First-principles data

Si$_{4}$GeC$_{3}$ [P$\bar{4}$3m] by PET-MAD-S 1.6 (machine-learned potential) -> unit-cell volume (Z = 1) 100.3 Å³, volume per atom 12.53 Å³
otavite (cadmium carbonate) by SevenNet-0 (machine-learned potential) -> unit-cell volume (hexagonal axes, 30 atoms) 360.6 Å³
BaCrF$_{6}$ [Fm$\bar{3}$m] by r2SCAN -> unit-cell volume (32 atoms) 687.0 Å³, volume per atom 21.47 Å³
AuCu [Pmma] by EAM (force field) -> unit-cell volume 56.44 Å³, number of atoms in the cell 4
hafnium silicate [I4$_{1}$/amd] by PBEsol -> unit-cell volume (Z = 4) 256.6 Å³
CsBe$_{4}$P$_{3}$ [P4/mmm] by PBEsol -> unit-cell volume 132.1 Å³, number of atoms in the cell 8
CdZn$_{3}$SeTe$_{3}$ [P3m1] by PBE -> unit-cell volume 240.2 Å³, number of atoms in the cell 8
YMgAl4 [F-43m] by SevenNet-0 (machine-learned potential) -> unit-cell volume 467.6 Å³, number of atoms in the cell 24, volume per atom 19.48 Å³
Ag$_{2}$CuInS$_{4}$ [Aem2] by PET-OMat-S (machine-learned potential) -> unit-cell volume 719.5 Å³, number of atoms in the cell 32
GeSn [Pmma] by WC -> unit-cell volume 117.2 Å³, number of formula units Z 2, volume per atom 29.30 Å³
hafnium disulfide [P4$_{2}$/nmc] by PBE -> unit-cell volume 122.6 Å³, number of formula units Z 2
ZnH$_{2}$CdO$_{2}$Cl$_{2}$ [P3m1] by BEEF-vdW -> unit-cell volume (8 atoms) 122.6 Å³
Pt$_{2}$GaAl$_{2}$ [P$\bar{3}$m1] by r2SCAN -> unit-cell volume 80.50 Å³, number of atoms in the cell 5
Ba$_{2}$ZnS$_{3}$ [Pnma] by HSE06 -> unit-cell volume (24 atoms) 645.1 Å³
NaScPb2O6 [R3] by MACE-MPA-0 (machine-learned potential) -> unit-cell volume (hexagonal axes) 416.5 Å³, number of formula units Z 3, volume per atom 13.88 Å³
tricopper silicide [Pm$\bar{3}$m] by vdW-DF-cx -> unit-cell volume 46.26 Å³, number of formula units Z 1, volume per atom 11.57 Å³